{"formula": "BiSbSeTe₂", "sg": "No. 8", "xc": "PET-MAD-S 1.6 (machine-learned potential)", "volume of the unit cell [Å³]": 660.3, "number of formula units Z": 4}